{"compound": "MgTaNbO4", "space_group": "Pmma", "method": "DFT-HSE06", "net magnetic moment [μB/formula unit]": 0.00}
{"compound": "HgAu2SiSe3S", "space_group": "Cm", "method": "r2SCAN+rVV10", "total spin moment [μB/formula unit]": 0.00}
{"compound": "NaCo(CO3)(SO4)", "space_group": "P1", "method": "r2SCAN+U", "magnetic moment [μB per formula unit]": 0.00}
{"compound": "PbHgF4", "space_group": "I41/amd", "method": "r2SCAN+rVV10", "net moment per formula unit [μB]": 0.00}
{"compound": "V5Fe4B2", "space_group": "Cmmm", "method": "DFT-r2SCAN", "net magnetisation per formula unit [Bohr magnetons]": 4.31}
{"compound": "Ba3CaRh2O8", "space_group": "P-3m1", "method": "DFT-r2SCAN", "remark": "another spin order may be lower", "magnetic moment [μB per formula unit]": 2.00}
{"compound": "Fe18Al20Ge", "space_group": "P2/m", "method": "DFT-r2SCAN", "net moment per formula unit [μB]": 0.00}
{"compound": "VPtTe4", "space_group": "P2/m", "method": "WC", "remark": "other calculations of this phase find no net moment", "net magnetic moment [μB per formula unit]": 1.65}
{"compound": "MoSn3Te8", "space_group": "P3m1", "method": "rev-vdW-DF2", "remark": "doubtful; another spin order may be lower", "net magnetisation per formula unit [Bohr magnetons]": 2.16}
{"compound": "Ag2SrO2", "space_group": "I41/amd", "method": "DFT-PBE", "total moment μ_tot [μB per formula unit]": 0.00}
{"compound": "Cd2Te3Br4", "space_group": "P-3m1", "method": "r2SCAN+D4", "magnetic moment per formula unit [μB]": 0.00}
{"compound": "YFeRuGe2", "space_group": "I-4m2", "method": "DFT-r2SCAN", "magnetic moment [μB per formula unit]": 0.00}
{"compound": "Sr2SnIrO6", "space_group": "C2/m", "method": "AM05", "remark": "another spin order may be lower", "net magnetic moment [μB/formula unit]": 0.62}
{"compound": "Sn2OS3", "space_group": "P-3", "method": "r2SCAN+rVV10", "magnetic moment [μB/formula unit]": 0.00}
{"compound": "WSiSe4", "space_group": "Pca21", "method": "r2SCAN+rVV10", "net magnetic moment [μB per formula unit]": 0.00}
{"compound": "LiBaSb", "space_group": "P63/mmc", "method": "DFT-r2SCAN", "magnetic moment per formula unit [μB]": 0.00}